Calculated properties

DFT (r2SCAN) predicts that Mg$_{3}$RhAu$_{2}$In$_{3}$ (P$\bar{6}$2m, #189) has an electron-phonon interaction constant λ$_{el}$-ph of 0.32, a relative contribution of the three lowest phonon branches to λ of 38 %, a T$_{c}$ of 0.00 K, a superconducting critical temperature T$_{c}$ (anisotropic calculation) of 0.00 K, a Sommerfeld constant γ including the electron-phonon factor (1 + λ) of 7.4 mJ/(K² mol of formula units) and an electronic density of states N(E$_{F}$) for both spin directions of 0.26 per eV per atom.
r2SCAN+rVV10 predicts that LaAg$_{3}$(CN)$_{6}$·3H$_{2}$O (P6$_{3}$/mcm, #193) (remark: without LO-TO splitting) has a highest-frequency Γ mode without LO–TO splitting of 3656 1/cm.
DFT (r2SCAN) gives the (100) surface of CaGa3Al (I4mm) (6.5 Å film) a work function φ of 4.08 eV.
SCAN gives CuGe$_{3}$Si (P$\bar{3}$m1, #164) a density of 5.26 g/cm^3 and a total DOS at the Fermi energy of 0.09 per eV per atom.
PET-OMat-S (machine-learned potential) predicts that CaRhNi (Imma, #74) (remark: without LO-TO splitting) has a highest-frequency Γ mode without LO–TO splitting of 247 1/cm.
r2SCAN with HSE06 band edges gives a Cl substitutional on O in Bi$_{3}$TaO$_{7}$ (P$\bar{1}$, #2) (site 2i at 0.47 0.38 0.69, in the growth that favours it most) (remark: further charges may be stable) an energy of formation for net charge +1 with the electron chemical potential at the VBM of 0.16 eV.
DFT (r2SCAN) predicts that a dilute Fe solute in V$_{5}$Si$_{3}$ (I4/mcm, #140) (remark: it replaces V) has an enthalpy of solution at saturation of 0.18 eV, a solute-induced volume change of -2.4 Å³ per solute atom and a magnetic moment of the solute atom of 2.1 μ_B.
r2SCAN + spin-orbit coupling gives electrons in C$_{8}$H$_{4}$K$_{2}$O$_{4}$ (P2$_{1}$/c, #14) (remark: The electrons are so heavy that they may hop rather than move in bands, which the calculation assumes) a largest ratio of power factor to scattering time at 300 K of 3.6 ×10¹⁰ W/(m K² s), a largest ratio of power factor to scattering time at 600 K of 3.4 ×10¹⁰ W/(m K² s) and a largest ratio of power factor to scattering time at 900 K of 2.6 ×10¹⁰ W/(m K² s).
DFT (PBEsol) gives Hg$_{3}$BiI$_{3}$ (Pm, #6) a formation energy from the elements of -0.28 eV atom⁻¹.
DFT (r2SCAN) gives HgCuAgF6 (#102) an electron effective mass m* of 1.90 mₑ.
PET-OMat-S (machine-learned potential) gives Hf$_{2}$FeSi$_{2}$ (C2/m, #12) a minimum optical phonon frequency ω$_{min}$ at the Γ point (imaginary modes negative) of 92.85 1/cm.
r2SCAN+rVV10 gives Ta4Pd3S16 (C2/m) an E$_{exfol}$ of 21.0 meV/Å^2, an E$_{exf}$ of 69 meV/atom, a work function W of the 2D sheet of 5.65 eV, a monolayer thickness excluding van der Waals radii of 3.55 Å and a bulk interlayer spacing of 5.92 Å.
DFT (r2SCAN) predicts that MnRhIr3 (Cm) has a mean atoms-in-molecules (AIM) basin volume for Mn of 9.6 Å³, a mean atoms-in-molecules (AIM) basin volume for Rh of 13.6 Å³ and a mean atoms-in-molecules (AIM) basin volume for Ir of 15.5 Å³.
r2SCAN+rVV10 predicts that AuIn$_{2}$Te (Pmn2$_{1}$, #31) has a band center ε_5s − E$_{F}$ of occupied Te states of -11.62 eV, a Te 5p orbital occupancy per atom of 4.3 and a band center ε_5p − E$_{F}$ of occupied Te states of -3.28 eV.
r2SCAN+U predicts that LaVO3 (Pnma) has a formation energy from the elements of -3.27 eV atom⁻¹.
DFT (r2SCAN) predicts that a (011) slab of BiP$_{9}$ (P2$_{1}$/c, #14) has a specific surface energy of 0.06 J/m^2.